Calculated properties

alpha-cristobalite BeF2 [P41212] / DFT (r2SCAN) / formation energy per atom: -3.50 eV per atom [measured: BeF2 (phase not stated): formation enthalpy = -1027 kJ/mol (298 K)]
Mg₃WO₆ [P2₁/c] / r²SCAN+U / bulk elastic modulus: 155 GPa
(101̄7)-oriented BiSiTe₃ surface [R3̄], top layer Te, then Te (out of SiTe), Si (out of SiTe), BiTe and Te / r²SCAN+rVV10 / calculated surface band gap: 1.02 eV
Ca2ReO4 [I4/mmm] / DFT (LDA) (remark: doubtful: it includes the strain energy of another functional's geometry) / formation energy per atom: -2.63 eV per atom
Ca₂MgAg₅ [I4/mmm] / DFT (r2SCAN) / spectral extent of optical hyperbolicity: 0.00 eV / interband ε_2 averaged over 800–2500 nm: 33
CaYSc₂S₄ [P2/m] / DFT (r2SCAN) / real relative permittivity (n² − k²) at 633 nm: -3.6 / ε″(633 nm): 2.0
RbKPb₂As₂ [P3m1] / r²SCAN shifted to the HSE06 gap + spin-orbit coupling / calculated energy difference ΔE (absorption onset minus band gap): 0.07 eV / direct absorption onset at α = 10 μm⁻¹: 1.53 eV / α_dir(589 nm): 25 per μm / theoretical maximum power conversion efficiency of a 0.5 μm thick solar cell from direct absorption: 11.1 %
Y4GeO8 [Pnma], Y vacancy, site 4c at 0.22 0.25 0.03 / r²SCAN with HSE06 band edges / number of unpaired electrons per defect of charge +1: 0.00 / number of unpaired electrons per defect of charge 0: 1 / number of unpaired electrons per defect of charge -1: 0.00 / number of unpaired electrons per defect of charge -2: 1 / number of unpaired electrons per defect of charge -3: 0.00
monoclinic SrBi₂O₄(100) grown on cubic GeTe(110) / r²SCAN+rVV10 with HSE06 band edges / valence band offset of SrBi₂O₄ with respect to GeTe: -1.14 eV / conduction band offset of SrBi₂O₄ with respect to GeTe: 2.11 eV
LaPdAuZn [R3m] / DFT (r2SCAN) / V/N: 21.4 Å³ per atom
Rb₂ScAgF₆ [Fm3̄m], neutral vacancy on the Rb sublattice, 30-atom cell / vdW-DF2 / net spin magnetization integrated over the cell: 1 μ_B / maximum spin magnetic moment on a single atom: 0.265 μ_B
Ca₂Pd₂Ge₃ [Cmcm] / DFT (r2SCAN) / single-crystal elastic constant C44: 56.8 GPa / single-crystal elastic constant C55: 50.6 GPa / single-crystal elastic constant C66: 39.0 GPa
Dy₃Ni₆Al₂ [Im3̄m] / DFT (r2SCAN) / electron count per formula unit in the interstitial region: 0.02
Zr₃ZnAl [Cmcm] / DFT (r2SCAN) / shear elastic modulus: 36.2 GPa / Young's modulus (Y): 97.6 GPa / Poisson ratio (ν): 0.35 / crystal density: 6.07 g/cm³ / B: 108 GPa / universal elastic anisotropy index: 5.5
Mn₃CrTe₈ [R3̄m] / r²SCAN+rVV10 / V/N: 27.0 Å³ per atom
CaAgRhH₆ [F4̄3m], +0.75% uniaxial strain along [001] / DFT (r2SCAN) / min. optical phonon freq. at Γ (imag. as negative): 49.47 cm^-1 / average high-frequency dielectric constant: 5.080 / orientationally averaged refractive index in the long-wavelength limit: 2.254 / linear birefringence (e-ray index minus o-ray index): 0.004
alpha-Si₃N₄, Ba substitutional on Si, site 6c at 0.08 0.51 0 / r²SCAN with HSE06 band edges (remark: further charges may be stable) / luminescence band width at 300 K for capture of an electron by the defect with charge -1: 0.70 eV
K₃NaHg₂F₉ [P3̄m1] / hybrid DFT (HSE06) / largest unsigned sphere-projected magnetic moment among mercury sites: 0.18 μ_B / largest unsigned sphere-projected magnetic moment among fluorine sites: 0.12 μ_B
KRbMg₂Bi₂ [P4mm] / DFT (LDA) / conduction-band effective mass: 0.05 mₑ
Li₄NiWO₆ [C2] / r²SCAN+U / N_V (300 K): 9.8e+19 cm^-3 / E(VB) − E(VB−1) in the spin channel of the valence-band maximum: 0.09 eV / ΔE to VB top of opposite spin: 0.47 eV
(001)-oriented ZrPtSi₂ surface [Cmcm], 5.9 Å film / MACE-MPA-0 (machine-learned potential) / surface energy: 1.49 J/m2
Ba2TiRuO6 [Fm-3m], neutral Ru-on-Ti antisite, 40-atom cell, from the pure elements / DFT (r2SCAN) / E_form: 7.26 eV
Ba₂V₃(PF₆)F₁₈ [R3̄] / hybrid DFT (HSE06) / calculated band gap E_g: 5.07 eV
ZB InAs, S substitutional on As / DD-RSH-CAM (remark: further charges may be stable) / (1+/0) charge transition level above the VBM: 0.47 eV / (1+/0) charge transition level below the CBM: 0.00 eV